Computed values

r2SCAN gives Pt6Si5 in #11 a G of 78 GPa and a Young's modulus (Y) of 206 GPa.
OFR2 gives Zn3RuPt2Zr3 in #189 a DOS within ~0.2 eV of EF of 0.739 states/eV per atom.
r2SCAN gives Y6C2Te3Se in #12 a DOS(EF) (with SOC) of 0.40 per eV per atom.
r2SCAN gives ScPt2Sn in P63/mmc a compression modulus of 159 GPa.
r2SCAN gives AlCu2Ca8 in #12 an interband contribution to ε2 at 0.5 eV of 87, an interband contribution to ε2 at 0.75 eV of 57, an interband contribution to ε2 at 1 eV of 35, an interband contribution to ε2 at 1.25 eV of 23, an interband contribution to ε2 at 1.5 eV of 16 and an interband contribution to ε2 at 2 eV of 9.2.
r²SCAN shifted to the HSE06 gap predicts that MnRaH9 in #194 has a refractive index perpendicular to the c axis at 589 nm of 1.95 and a refractive index at 589 nm for light polarized along c of 2.00.
r²SCAN+U gives Cu3Fe4CmO12 in #204 a Cu 3d orbital occupancy per atom of 9.1, an occupied Cu 3d band centre relative to the VBM of -3.97 eV, a Fe 3d orbital occupancy per atom of 5.6, an occupied Fe 3d band centre relative to the VBM of -5.60 eV, an occupation number n_6d per Cm atom of 1.1 and an occupied Cm 6d band center relative to the VBM of -3.44 eV.
r2SCAN gives BiCoZr2 in #11 a plasma frequency ωp of 1.92 eV, a root mean square (RMS) electron velocity on the Fermi surface of 2.28 ×10⁵ m/s, a ρ0 × λ of 32.6 ×10⁻¹⁶ Ω m², a minimum plasma frequency of 1.64 eV, a largest principal value of ωp of 2.12 eV and a product of resistivity and electron mean free path along the most favourable axis of 27.0 ×10⁻¹⁶ Ω m².
r²SCAN with HSE06 band edges predicts that an Al-for-Ti substitution in Ti2Sm2O5S2 in #139 (remark: 4f levels left out) has a (−/0) CTL above the VBM of 0.01 eV and a (−/0) CTL below the CBM of 1.97 eV.
MACE-MPA-0 (machine-learned potential) predicts that Hf4Ba5Se13 in #139 (remark: without LO-TO splitting) has an ω_max(Γ) of 213 1/cm.
r2SCAN gives Sn4CuIr3La2 in #115 a La 5d projected DOS at the Fermi level (states/eV per La atom) of 0.71, a La 4f projected DOS at the Fermi level (states/eV per La atom) of 0.082, an Ir 5d projected DOS at the Fermi level (states/eV per Ir atom) of 0.64, a Cu 3d projected DOS at the Fermi level (states/eV per Cu atom) of 0.13, a Sn 5s projected DOS at the Fermi level (states/eV per Sn atom) of 0.033 and a Sn 5p projected DOS at the Fermi level (states/eV per Sn atom) of 0.40.
r²SCAN+U gives FeLaCaSbO6 in #1 a mean Bader atomic volume of calcium of 11.9 Å3, a mean Bader atomic volume of lanthanum of 17.6 Å3, a mean Bader atomic volume of iron of 9.4 Å3, a mean Bader atomic volume of antimony of 8.8 Å3 and a mean Bader atomic volume of oxygen of 13.2 Å3.
r2SCAN gives AlRe5WV3(107) in #139 a γ_surf of 3.64 J m⁻².
r²SCAN+rVV10 gives a VN(100)/PbBrF(001) junction a minimum interfacial distance of 2.86 Å.
r2SCAN gives RbPdAlF6 in Pnma (at 300 K) a median group speed of heat-carrying modes in the direction of poorest heat conduction of 1.1 km s⁻¹ and a τ_median of heat carriers along the axis of smallest κ of 0.77 ps.
r²SCAN+rVV10 gives CuSmBaSe2S in #63 a density of states effective mass for electrons of 0.56 m_e, a 300 K effective density of conduction-band states NC of 1.1e+19 cm⁻³, an energy separation between the two lowest conduction bands of 0.52 eV, a hole mass of 0.82 m_e, a valence band DOS mass of 0.87 m_e and a valence band effective density of states Nv at 300 K of 2e+19 cm⁻³.